Simulation summary

## gallium(III) fluoride (R-3c, no. 167), H at an interstitial site, in the growth that favours it most
r2SCAN with HSE06 band edges results
remark: further charges may be stable
formation energy with Fermi level in mid gap: 0.12 eV